Calculated properties

crystal & symmetry & case & theory & remark & result & experiment \\
\hline
CsSnP & #129 & - & PBEsol & - & wavenumber of the lowest-lying optical phonon at the Brillouin zone centre (negative if imaginary) 24.69 cm⁻¹ & - \\
NaGe & C2/c & - & r2SCAN+rVV10 & - & computed band gap 1.03 eV & - \\
SbCl4F & #82 & - & r2SCAN+rVV10 with independent particles and HSE06's gap & - & electronic contribution to the relative permittivity at the independent-particle level 3.14; νd 17.5; variation of the optical absorption onset with polarisation 0.08 eV; maximum theoretical power conversion efficiency (PCE) of a solar absorber layer 500 nm thick 4.1 %; absorption coefficient at 589 nm 0.00 per μm & - \\
GeC7 & #215 & - & PET-OMAD-S (machine-learned potential) & - & modulus of rigidity (Hill average) 300.4 GPa; isotropic Young's modulus in the Voigt–Reuss–Hill (VRH) scheme 687.8 GPa; highest phonon frequency at q = 0 for the cell used in the calculation 1221 cm⁻¹; alloy formation energy referenced to the Fd-3m phases of germanium and carbon 667.6 meV atom⁻¹; Poisson's ratio (Voigt–Reuss–Hill average) 0.145; Vickers hardness (empirical model) 45.36 GPa & - \\
beryllium-doped c-BN grown at 1700 °C (anion share 1) with a doping level of 10^18.55 cm⁻³ & - & - & r2SCAN & - & log10 hole carrier concentration (cm-3) 17.86; chemical potential excess over saturation -0.969 eV & - \\
MgIn2S4 & Imma & - & PBE & - & computed direct gap Eg^dir 0.89 eV & - \\
LaYAl2O6 & #164 & - & HSE06@PBE & - & computed band gap 5.19 eV & - \\
TiCr2 & #227 & ion: Cr, by: vacancy & the learned potential PET-MAD (on structures that it relaxed and DFT didn't) & - & Cr vacancy migration barrier from a machine-learned potential 0.51 eV; Cr vacancy migration barrier for 3D diffusion (machine-learning potential) 0.51 eV & - \\
cubic ZnTe & - & -0.5% biaxial strain in the (111) plane & PBE & - & computed minimum direct energy gap 1.399 eV & unstrained ZnTe (F-43m): band gap 2.3 eV (300 K) \\
SrLaRu4As4 & #123 & - & r2SCAN & - & D_calc 7.92 g/cm^3; E_hull (compound itself excluded from the hull) 12 meV atom⁻¹; crystal binding energy relative to isolated atoms 5.05 eV per atom; total DOS at the Fermi energy 0.56 per eV per atom & - \\
PbTaS2 & #194 & - & r2SCAN & - & hyperbolic bandwidth 0.37 eV; CIELAB chroma 1; L* 68; a* value 0.00; CIE b* 1; minimum principal-axis plasma energy ħω_p,min 2.84 eV & - \\
Ba3Pt2AuAs3 & #189 & - & r2SCAN & - & average volume per atom 26.6 Å³/atom & - \\
NaRhTe2 & #166 & - & r2SCAN & - & D_calc 6.24 g/cm^3; E_hull (compound itself excluded from the hull) 30 meV atom⁻¹ & - \\
hcp Mg & P63/mmc & - & PBEsol & - & c-axis resistivity–mean free path product 9.030 10⁻¹⁶ Ω m² & - \\
LiBeBN2 & #66 & - & r2SCAN & - & D_calc 1.86 g/cm^3; E_hull (compound itself excluded from the hull) 78 meV atom⁻¹; crystal binding energy relative to isolated atoms 5.31 eV per atom & - \\
SO3 & #14 & - & r2SCAN+rVV10 & without LO-TO splitting & maximum zone-center phonon frequency (no LO-TO splitting) 1523 cm⁻¹ & - \\
zinc-blende AlSb & - & - & r2SCAN+rVV10 with independent particles and HSE06's gap & - & electronic contribution to the relative permittivity at the independent-particle level 10.00; variation of the optical absorption onset with polarisation 0.00 eV; absorption coefficient at 589 nm 0.00 per μm & electronic permittivity 10.24 (300 K) \\
Bi2In2Se3 & #166 & - & r2SCAN+rVV10 & - & average volume per atom 28.1 Å³/atom & - \\
Li2CeN2 & P-3m1 & - & r2SCAN+rVV10 & - & magnetization M 0.00 Bohr magnetons per atom & - \\
CuTaMo2S6 & #193 & - & r2SCAN+rVV10 & - & D_calc 6.19 g/cm^3; E_hull (compound itself excluded from the hull) 18 meV atom⁻¹; crystal binding energy relative to isolated atoms 5.26 eV per atom & - \\
K4MgCdO4 & #5 & - & r2SCAN & - & enthalpy of formation -1.58 eV per atom & - \\
TiAs2O7 & C2 & - & r2SCAN+D4 & - & computed band gap 3.39 eV & - \\
Mg4Se3S & #221 & - & PET-OMAD-S (machine-learned potential) & - & average volume per atom 19.5 Å³/atom & - \\
NbOBr2 & C2 & - & optB86b-vdW & - & D_calc 4.87 g/cm^3 & - \\